- Ag5PS4Cl2 (Amm2), hole carriers: HSE06 + SOC Seebeck coefficient at 600 K and a carrier concentration of 1e+18 cm⁻³ 724 μV K⁻¹, Seebeck coefficient at 600 K and a carrier concentration of 1e+19 cm⁻³ 525 μV K⁻¹, Seebeck coefficient at 600 K and a carrier concentration of 1e+20 cm⁻³ 328 μV K⁻¹, Seebeck coefficient at 600 K and a carrier concentration of 1e+21 cm⁻³ 146 μV K⁻¹
- Pt5TlP (P4/mmm): r2SCAN electric field gradient Vzz at Tl 8.96 ×10²¹ V/m², quadrupole asymmetry parameter for thallium 0.00, electric field gradient Vzz at P 0.62 ×10²¹ V/m², quadrupole asymmetry parameter for phosphorus 0.00
- RbMgFeF6 (Imma): r2SCAN+U E(VB) − E(VB−1) in the spin channel of the valence-band maximum 0.40 eV
- Sr2NpPuN4 (P2/m): r2SCAN E_coh per atom 5.14 eV/atom, mass density 8.89 g/cc, formation energy per atom including spin-orbit coupling -1.367 eV/atom